Q: What does r²SCAN+rVV10 give for PuSnCl5 in P21/m?
A: The VBM offset between the two spin channels is 1.06 eV and the onset of opposite-spin states above the bottom of the conduction band is 1.24 eV.

Task: estimate the r2SCAN result for Eu2GeS4 in P21/m, No. 11.
Answer: VBM offset between the two spin channels 2.25 eV and onset of opposite-spin states above the bottom of the conduction band 0.34 eV

Task: estimate the r²SCAN+U result for Sr6Ni5O15 in R32, No. 155.
Answer: VBM offset between the two spin channels 0.10 eV and onset of opposite-spin states above the bottom of the conduction band 0.01 eV

Q: What does r²SCAN+U+rVV10 give for Rb2InTiCl6 in P21/c, No. 14?
A: The VBM offset between the two spin channels is 0.19 eV and the onset of opposite-spin states above the bottom of the conduction band is 0.62 eV.

Q: What does r2SCAN give for Ag2RuF6 in P42/mnm, No. 136?
A: The VBM offset between the two spin channels is 0.48 eV and the onset of opposite-spin states above the bottom of the conduction band is 1.37 eV.

Task: estimate the r²SCAN+U result for Mn3In2Sb3O14 in C2/m, No. 12.
Answer: VBM offset between the two spin channels 0.45 eV and onset of opposite-spin states above the bottom of the conduction band 0.01 eV

Q: What does r²SCAN+U give for Mn3WO6 in R3, No. 146?
A: The VBM offset between the two spin channels is 0.10 eV and the onset of opposite-spin states above the bottom of the conduction band is 0.14 eV.

Q: What does r²SCAN+U give for KPb2CeBr8 in P2/m, No. 10?
A: The VBM offset between the two spin channels is 0.75 eV and the onset of opposite-spin states above the bottom of the conduction band is 0.64 eV.

Q: What does r²SCAN+U give for CuMnFeO4 in P4122?
A: The VBM offset between the two spin channels is 0.39 eV and the onset of opposite-spin states above the bottom of the conduction band is 1.34 eV.

Q: What does r²SCAN+U give for Sr2NiSbO6 in I4/m, No. 87?
A: The VBM offset between the two spin channels is 0.23 eV and the onset of opposite-spin states above the bottom of the conduction band is 1.35 eV.

Q: What does r2SCAN give for EuSi(PO4)2 in C2/m, No. 12?
A: The VBM offset between the two spin channels is 4.72 eV and the onset of opposite-spin states above the bottom of the conduction band is 0.27 eV.

Q: What does r²SCAN+U give for CsNaPuCl6 in P-31c, No. 163?
A: The VBM offset between the two spin channels is 0.43 eV and the onset of opposite-spin states above the bottom of the conduction band is 1.06 eV.

Q: What does r²SCAN+U give for VO2(M1)?
A: The VBM offset between the two spin channels is 0.85 eV and the onset of opposite-spin states above the bottom of the conduction band is 0.92 eV.

Task: estimate the r²SCAN+U result for KTl2MoF6 in Fm-3m.
Answer: VBM offset between the two spin channels 2.67 eV and onset of opposite-spin states above the bottom of the conduction band 0.08 eV

Task: estimate the r²SCAN+U result for LiTl4Ni4O12 in P1, No. 1.
Answer: VBM offset between the two spin channels 0.56 eV and onset of opposite-spin states above the bottom of the conduction band 0.51 eV

Task: estimate the r²SCAN+U result for GaV2O6 in Cm.
Answer: VBM offset between the two spin channels 1.99 eV and onset of opposite-spin states above the bottom of the conduction band 0.10 eV